Within PBEsol+DMFT, Ni6VGe6 (space group P6/mmm, hexagonal) (on the lattice of HfNi6Ge6) is found to have a Sommerfeld coefficient of 55.25 mJ/(mol K²).
V2TaHfC4 (space group C2/m, monoclinic) (+1.5% uniaxial strain along [100]) was studied in PBEsol+DMFT, where its Sommerfeld coefficient equals 9.792 mJ/(mol K²).
Within PBEsol+DMFT, Zr3VC4 (space group Cmmm) is found to have a Sommerfeld coefficient of 8.064 mJ/(mol K²).
Ni2B (space group P63/mmc) was studied in PBEsol+DMFT, where its Sommerfeld coefficient equals 5.136 mJ/(mol K²).
AlRu6 (space group R-3, rhombohedral) was studied in PBEsol+DMFT, where its Sommerfeld coefficient equals 27.202 mJ/(mol K²).
InCr3 (space group Pm-3n, cubic) was studied in PBEsol+DMFT, where its Sommerfeld coefficient equals 12.016 mJ/(mol K²).
PtNiMo2Ti8 (space group I4/mmm, tetragonal) (-1.5% biaxial strain in the (100) plane) was studied in PBEsol+DMFT, where its Sommerfeld coefficient equals 40.22 mJ/(mol K²).
Ni2AlSi2 (space group P-3m1) was studied in PBEsol+DMFT, where its Sommerfeld coefficient equals 2.840 mJ/(mol K²).
Ir8Cu (space group I4/mmm) was studied in PBEsol+DMFT, where its Sommerfeld coefficient equals 21.663 mJ/(mol K²).
Within PBEsol+DMFT, Cu3Sr2O5 (space group Cmmm, orthorhombic) (+1% biaxial strain in the (010) plane) is found to have a Sommerfeld coefficient of 11.29 mJ/(mol K²).
Within PBEsol+DMFT, niobium(II) sulfide (NbS) (space group P-6m2, hexagonal) is found to have a Sommerfeld coefficient of 3.680 mJ/(mol K²).
Within PBEsol+DMFT, ScTiCu4GeAl (space group P4/mmm, tetragonal) is found to have a Sommerfeld coefficient of 7.288 mJ/(mol K²).
Within PBEsol+DMFT, NiCoFe2Sn4Zr4 (space group P4, tetragonal) is found to have a Sommerfeld coefficient of 57.58 mJ/(mol K²).
Within PBEsol+DMFT, InRh6Ir (space group P4/mmm, tetragonal) (+3% uniaxial strain along [001], other dimensions held) is found to have a Sommerfeld coefficient of 19.856 mJ/(mol K²).
Within PBEsol+DMFT, Mo2O3 (space group R-3c) (+1% uniaxial strain along [11-20]) is found to have a Sommerfeld coefficient of 1.170 mJ/(mol K²).
Within PBEsol+DMFT, the (0001) surface of Sc4Ir2Rh (space group R-3m) (14.6 Å film) is found to have a Sommerfeld coefficient of 10.115 mJ/(mol K²).
Within PBEsol+DMFT, BiSn4Au2Ni6Sb (space group P1, triclinic) is found to have a Sommerfeld coefficient of 18.69 mJ/(mol K²).
Within PBEsol+DMFT, Pt3Rh (space group P-6m2) (on the lattice of Pt3Au) is found to have a Sommerfeld coefficient of 23.464 mJ/(mol K²).
Within PBEsol+DMFT, PbSnMnZr6 (space group P-6, hexagonal) is found to have a Sommerfeld coefficient of 28.890 mJ/(mol K²).
Within PBEsol+DMFT, V5Te2 (space group I4/mmm, tetragonal) (on the lattice of Ta5Te2) is found to have a Sommerfeld coefficient of 33.607 mJ/(mol K²).
Within PBEsol+DMFT, divanadium trioxide (V2O3) (space group C2/m, monoclinic) is found to have a Sommerfeld coefficient of 52.10 mJ/(mol K²).
Within PBEsol+DMFT, TaNiO4 (space group I-4m2, tetragonal) is found to have a Sommerfeld coefficient of 9.516 mJ/(mol K²).
Within PBEsol+DMFT, Zn2PdY3 (space group P-3m1, trigonal) is found to have a Sommerfeld coefficient of 7.278 mJ/(mol K²).
Within PBEsol+DMFT, PdLaGeN (space group P4/nmm, tetragonal) is found to have a Sommerfeld coefficient of 3.940 mJ/(mol K²).